crystal, space group, method, result
CsCl-type LuPd, "Pm-3m, No. 221", r²SCAN+D4, magnetic moment per formula unit 0.00 μB
ScCoGa, "Pnma, No. 62", PBEsol, net moment per formula unit 0.00 μB
LiScMg2Sn2, "Fdd2, No. 43", r2SCAN, magnetic moment 0.00 μB/formula unit
Heusler Cu2NiSn, -, AM05, total spin moment 0.00 μB per formula unit